Computed values

crystal & space group & case & theory & median MFP of heat-carrying phonons [nm] & median heat-carrier speed [km/s] & median relaxation time of heat-carrying phonons [ps] \\
\hline
trigonal Be2MgP2 & P-3m1, No. 164 & at 600 kelvin & DFT-r2SCAN & 7.2 & 4.1 & 1.9 \\
Mg3WN3 & Cmcm & at 600 K & DFT-r2SCAN & 29 & 3.4 & 7.4 \\
zinc-blende InSb & F-43m & at 600 K & r2SCAN+rVV10 & 130 & 2.0 & 54 \\
monoclinic Al2As4Ca3 & C2/c, No. 15 & at 600 kelvin & DFT-r2SCAN & 11 & 2.8 & 3.5 \\
monoclinic MgNb2O6 & P21/c, No. 14 & at 300 kelvin & DFT-r2SCAN & 25 & 3.3 & 6.3 \\
tetragonal BaMn2P2 & I4/mmm, No. 139 & at 600 kelvin & DFT-r2SCAN & 10 & 2.3 & 5.4 \\
orthorhombic BaCuFO4P & P212121, No. 19 & at 300 kelvin & DFT-r2SCAN & 24 & 2.5 & 8.1 \\
trigonal Ge2La6MgS14 & P3, No. 143 & at 300 kelvin & DFT-r2SCAN & 55 & 2.6 & 18 \\
rhombohedral Al2GaO6V & R3, No. 146 & at 300 kelvin & r2SCAN+U & 49 & 4.8 & 9.2 \\
monoclinic CoO12Ru2Sr6 & C2/m, No. 12 & at 600 kelvin & r2SCAN+U & 11 & 3.1 & 3.5 \\
PdSnF6 & R-3 & at 300 K & DFT-r2SCAN & 21 & 2.7 & 7.9 \\
cubic Co2PtS4 & Fd-3m, No. 227 & at 600 kelvin & DFT-r2SCAN & 38 & 2.4 & 13 \\
BiNiO(AsO4) & P-1 & at 600 K & r2SCAN+U & 23 & 2.3 & 9.1 \\
NiSnTeO6 & P-31c & at 600 K & r2SCAN+U & 54 & 3.7 & 11 \\
cubic AlBa2O6Ru & Fm-3m, No. 225 & at 300 kelvin & DFT-r2SCAN & 53 & 3.6 & 9.7 \\
cubic O8SnZr3 & P-43m, No. 215 & at 600 kelvin & DFT-r2SCAN & 1.5 & 3.0 & 0.60 \\
ε-InNi & - & at 600 kelvin & DFT-r2SCAN & 7.0 & 2.1 & 3.5 \\
monoclinic Cs2K2O4Ru & C2/m, No. 12 & at 300 kelvin & DFT-r2SCAN & 15 & 1.9 & 7.0 \\
trigonal Ga3Ge2NbO14Sr3 & P321, No. 150 & at 300 kelvin & DFT-r2SCAN & 12 & 2.6 & 4.1 \\
tetragonal GeIn2Se & I-42d, No. 122 & at 300 kelvin & r2SCAN+rVV10 & 120 & 2.0 & 60 \\
hexagonal In2N2Sr & P63/mmc, No. 194 & at 600 kelvin & DFT-r2SCAN & 18 & 2.6 & 6.6 \\
orthorhombic GeO & P212121, No. 19 & at 300 kelvin & DFT-r2SCAN & 18 & 1.9 & 9.4 \\
cubic MoO2 & Fm-3m, No. 225 & at 300 kelvin & r2SCAN+U & 69 & 5.1 & 13 \\
rhombohedral Ba2SSe & R-3m, No. 166 & at 300 kelvin & r2SCAN+rVV10 & 33 & 1.9 & 17 \\
monoclinic Cl3In & C2/m, No. 12 & at 600 kelvin & r2SCAN+rVV10 & 10 & 1.8 & 5.2 \\
monoclinic O19Ru4Sr7 & C2/m, No. 12 & at 300 kelvin & DFT-r2SCAN & 9.7 & 2.6 & 3.2 \\
rhombohedral Sb2Te3 & R-3m, No. 166 & at 300 kelvin & r2SCAN+rVV10 & 14 & 1.5 & 9.8 \\
M-fergusonite NbO4Sm & - & at 300 kelvin & DFT-r2SCAN & 15 & 2.9 & 4.5 \\
hexagonal CuGeS7Y3 & P63, No. 173 & at 600 kelvin & DFT-r2SCAN & 21 & 2.8 & 5.7 \\
rocksalt SrTe & - & at 600 kelvin & r2SCAN+rVV10 & 15 & 1.9 & 7.1 \\
hexagonal AgLa3Se7Sn & P63, No. 173 & at 300 kelvin & r2SCAN+rVV10 & 24 & 1.8 & 14 \\
orthorhombic HgS2Zn & Pmn21, No. 31 & at 300 kelvin & DFT-r2SCAN & 13 & 1.6 & 6.8 \\